Simulation summary

Formula  Symmetry  Functional  Remark  Result
Zr7MnPt8Sn8  F-43m, no. 216  r²SCAN  -  cell volume V 2066 Å³; number of formula units Z 4
PtNi3Ge2Si2  Pm  SevenNet-l3i5 (machine-learned potential)  -  cell volume (8 atoms) 109.9 Å³
BiInSb2S6  Imm2, no. 44  WC  doubtful: it relaxed to a cell whose proportions differ from the given one's by over 8%  volume of the conventional unit cell (Z = 2) 459.3 Å³; volume per atom 22.96 Å³
AuAgIn  F-43m, no. 216  PET-OMAD-S (machine-learned potential)  -  unit cell volume 259.9 Å³; number of atoms in the cell 12
TaZnSi2  P4/mmm, no. 123  GGA-PBEsol  -  cell volume (4 atoms) 58.06 Å³; volume per atom 14.51 Å³
KNaFeF4  Amm2, no. 38  SevenNet-l3i5 (machine-learned potential)  -  unit cell volume 219.5 Å³; number of formula units Z 2
Ni3AgCu2Al2  Pmmm, no. 47  r2SCAN+rVV10  -  unit cell volume 96.24 Å³; number of atoms in the cell 8
Tb2MnCo3Si4  C222, no. 21  GGA-PBEsol  -  volume of the unit cell 286.1 Å³; number of formula units Z 2; volume per atom 14.30 Å³
CdZn5S4Se2  Cm, no. 8  Stillinger-Weber (force field)  -  unit cell volume (Z = 2) 520.6 Å³; volume per atom 21.69 Å³
LaCO  C2/m, no. 12  MACE-MPA-0 (machine-learned potential)  -  cell volume V 210.6 Å³; number of formula units Z 4
InSbSe3  P321, no. 150  vdW-DF-cx  -  unit cell volume 1900 Å³; number of formula units Z 14; volume per atom 27.14 Å³
Ba2CaO3  P-3m1  OFR2  -  unit-cell volume 108.9 Å³; number of atoms in the cell 6
D03-ordered Fe3Co  -  GGA-PBE  -  cell volume V (16 atoms) 184.6 Å³
Hf2TaNbGe2  Immm  r²SCAN  -  unit cell volume 218.9 Å³; number of formula units Z 2
SiAs2S5  C2, no. 5  r²SCAN  -  cell volume (16 atoms) 482.4 Å³
VRhAs  Pnma, no. 62  GGA-PBEsol  -  cell volume 168.0 Å³; number of formula units Z 4
ErNiAl4  Cmcm, no. 63  r²SCAN  -  unit cell volume 401.8 Å³; number of atoms in the cell 24
NaPb3  P4/mmm  GGA-PBEsol  -  unit cell volume (Z = 1) 113.9 Å³
orthorhombic tridymite (SiO2)  C222_1, no. 20  GGA-PBEsol  -  unit cell volume 369.4 Å³; number of formula units Z 8; volume per atom 15.39 Å³
MgZr7Al6  P-6m2, no. 187  r²SCAN  -  volume of the conventional unit cell 274.3 Å³; number of formula units Z 1
ScPdGa3  Pm-3m, no. 221  r²SCAN  -  cell volume V 248.4 Å³; number of atoms in the cell 15; volume per atom 16.56 Å³
Na3BiO4  P2/c, no. 13  GGA-PBEsol  -  unit cell volume (Z = 2) 210.3 Å³
ZrPb  Pnma, no. 62  LDA  -  conventional cell volume 183.8 Å³; number of formula units Z 4
AgFe2GaTe4  I-42m, no. 121  r2SCAN+rVV10  -  conventional cell volume 459.8 Å³; number of atoms in the cell 16